intermetallic SrAlLaIn (space group P4mm) was studied in HSE06 hybrid DFT, where its volume of the unit cell equals 122.4 Å³ and its number of formula units Z equals 1.
lead tin sulfide (PbSnS2) (space group C2/m) was studied in DFT (PBEsol), where its unit cell volume equals 394.6 Å³, its number of formula units Z equals 4 and its volume per atom equals 24.66 Å³.
intermetallic Pd3Cu2In (space group P-6m2) was studied in PET-OMat-S (machine-learned potential), where its unit cell volume (6 atoms) equals 93.34 Å³.
cesium palladium platinum sulfide (Cs2PdPt2S4) (space group C2/m) was studied in DFT (PBEsol), where its unit cell volume (Z = 2) equals 472.9 Å³.
intermetallic VFe2 (space group I4/mmm) was studied in r2SCAN meta-GGA, where its unit cell volume (Z = 2) equals 73.68 Å³.
SnCs2Ge3O9 (space group P63/m) was studied in r2SCAN meta-GGA, where its unit-cell volume (30 atoms) equals 487.2 Å³ and its volume per atom equals 16.24 Å³.
Al4In3P3As4 (space group R3m) was studied in DFT (PBEsol), where its cell volume V (hexagonal axes) equals 1007 Å³ and its number of atoms in the cell equals 42.
Within r2SCAN meta-GGA, pyrochlore Hf2La2O7 (space group Fd-3m) is found to have a cell volume V of 1250 Å³, a number of formula units Z of 8 and a volume per atom of 14.21 Å³.
Within DFT (PBEsol), CdSr2Ca2O5 (space group Cm) is found to have a unit cell volume of 295.3 Å³, a number of atoms in the cell of 20 and a volume per atom of 14.76 Å³.
WZ InP was studied in PET-OMAD-S (machine-learned potential), where its unit cell volume (Z = 2) equals 101.7 Å³.
C2H4N2S2 (space group P21/c) was studied in r²SCAN+D3(BJ), where its unit cell volume (20 atoms) equals 241.4 Å³.
Within DFT (PBEsol), Th2N2BrCl (space group P21/m) is found to have a unit cell volume of 235.7 Å³, a number of formula units Z of 2 and a volume per atom of 19.64 Å³.
Within r²SCAN+rVV10, rubidium samarium scandium telluride (Rb2SmScTe4) (space group R-3m) is found to have a unit cell volume (hexagonal axes) of 867.4 Å³ and a number of formula units Z of 3.
Within MACE-MPA-0 (machine-learned potential), vanadium oxide (VO2) (space group P-1) is found to have a volume of the unit cell (Z = 4) of 149.8 Å³ and a volume per atom of 12.48 Å³.
Within r2SCAN meta-GGA, intermetallic Sc6CoPt5 (space group Cmmm) is found to have a conventional cell volume of 418.3 Å³ and a number of formula units Z of 2.
Within HSE06 hybrid DFT, intermetallic VCrPt6 (space group P4/mmm) is found to have a unit cell volume (8 atoms) of 118.8 Å³.
Within DFT (PBEsol), ZnNi2Ga (space group P4/mmm) is found to have a cell volume of 46.68 Å³ and a number of atoms in the cell of 4.
Within r2SCAN meta-GGA, Pd5SbP (space group P4/mmm) is found to have a unit-cell volume of 110.5 Å³ and a number of formula units Z of 1.
Within HSE06 hybrid DFT, mercury cadmium tantalum oxide (HgCdTa2O7) (space group Imma) is found to have a cell volume of 567.6 Å³ and a number of atoms in the cell of 44.
Within r2SCAN meta-GGA, Ca2O4H2 (space group R-3m) is found to have a cell volume V (hexagonal axes, Z = 3) of 286.6 Å³.
Within HISS+SOC, TiCoSb (space group P4/nmm) is found to have a cell volume of 93.36 Å³ and a number of atoms in the cell of 6.
Within DFT (PBEsol), intermetallic Mg2Y (space group Fd-3m) is found to have a unit cell volume of 607.9 Å³ and a number of formula units Z of 8.
lanthanum titanium phosphide (LaTiP2) (space group R-3m) was studied in PET-MAD-S 1.6 (machine-learned potential), where its unit cell volume (hexagonal axes) equals 248.4 Å³ and its number of atoms in the cell equals 12.
hcp Zn (space group P63/mmc) was studied in PBE0, where its unit cell volume (2 atoms) equals 30.44 Å³.
spinel Sc2MgSe4 was studied in r2SCAN meta-GGA, where its unit cell volume (56 atoms) equals 1393 Å³.
Within r2SCAN meta-GGA, KIBr2 (space group R-3m) is found to have a unit cell volume (hexagonal axes, Z = 3) of 584.2 Å³.
Within r²SCAN+rVV10, rubidium aluminum silicide (Rb7Al6Si6) (space group Fmmm) is found to have a unit cell volume (76 atoms) of 3020 Å³.
ordered Mg0.5Zn0.5S0.5Se0.5 (space group P63mc) was studied in SCAN, where its unit cell volume equals 180.8 Å³ and its number of atoms in the cell equals 8.
Within rVV10, ZrV2S3Se3 (space group P3m1) is found to have a unit cell volume of 191.1 Å³ and a number of atoms in the cell of 9.
Within DFT (PBEsol), intermetallic CoAu2In2 (space group P3m1) is found to have a volume of the conventional unit cell (5 atoms) of 92.94 Å³.
Within r²SCAN+rVV10, WTeSe (space group P63mc) is found to have a cell volume (Z = 2) of 137.9 Å³ and a volume per atom of 22.98 Å³.
beryllium gallium hafnium nitride (BeGaHfN3) (space group Cc) was studied in r2SCAN meta-GGA, where its unit cell volume equals 265.9 Å³ and its number of formula units Z equals 4.